Simulation summary

compound, space group, case, theory, mean isomer shift against CaSnO3 or SnO2 [mm/s]
Y3CoSn2, Pnma, 119Sn Mössbauer spectrum, r2SCAN, 1.73